Computed values

## hexagonal MoTe2(0001)/Ruddlesden-Popper Ba2ZrS4(001)
r²SCAN+rVV10 with HSE06 band edges results
valence band offset (film relative to the substrate): 0.191 eV
conduction band offset (film relative to the substrate): 0.0376 eV

## tetragonal CuInS2(110)/cubic Si(110)
hybrid DFT (HSE06) results
valence band offset (film relative to the substrate): -0.55 eV
experiment: the interface of Si with CuInS2: valence band offset = 0.08 eV (in size, core-level XPS)

## pyrochlore La2Zr2O7(110)/orthorhombic Sb2S3(100)
r²SCAN+rVV10 with HSE06 band edges results
valence band offset (film relative to the substrate): -1.83 eV
conduction band offset (film relative to the substrate): 1.93 eV

## Pnma SrSnO3(001) on Pn-3m Cu2O(110)
r²SCAN+rVV10 with HSE06 band edges results
valence band offset (film relative to the substrate): -2.43 eV
conduction band offset (film relative to the substrate): -0.807 eV